First-principles data

nickeline (nickel arsenide) was studied in LDA, where its unit cell volume (4 atoms) equals 54.39 Å³ and its volume per atom equals 13.60 Å³.
FeRuPd$_6$Ni$_4$ (C2/m, monoclinic) was studied in r2SCAN, where its unit cell volume equals 320.7 Å³ and its number of formula units Z equals 2.
Ac$_2$S$_2$Te (P-3m1, trigonal) was studied in SOGGA, where its unit cell volume equals 158.2 Å³ and its number of atoms in the cell equals 5.
Within PBE+D3(BJ), wurtzite cadmium telluride (P6$_3$mc, hexagonal) is found to have a unit cell volume of 137.2 Å³ and a number of atoms in the cell of 4.
SrHfGeO$_5$ (C2/c, monoclinic) was studied in HSE06, where its unit cell volume (32 atoms) equals 449.9 Å³.
B1 yttrium monoselenide was studied in SOGGA11, where its unit cell volume (8 atoms) equals 190.4 Å³ and its volume per atom equals 23.80 Å³.
Ti$_{15}$SbS$_{32}$ (R-3m, rhombohedral) was studied in r2SCAN, where its unit cell volume (hexagonal axes, Z = 3) equals 2881 Å³.
Within PBE, CsRbTe (P4/nmm, tetragonal) is found to have a unit cell volume of 313.0 Å³ and a number of atoms in the cell of 6.